DFT results

Q: What does hybrid DFT (HSE06) give for Zn on Ga's site next to a vacancy of N in wurtzite GaN in P63mc?
A: The binding energy (positive if they attract) (Zn_Ga(-1) + v_N(+3) → Zn_Ga–v_N(+2)) is 2.07 eV and the binding energy (positive if they attract) (Zn_Ga(-1) + v_N(+1) → Zn_Ga–v_N(0)) is 1.12 eV.